Calculations on NiTiTeO6 (P4_2nm, tetragonal) with r2SCAN+U (remark: with a line 95% as strong at 274 cm⁻¹) yield a phonon frequency with the largest IR intensity of 422 cm⁻¹.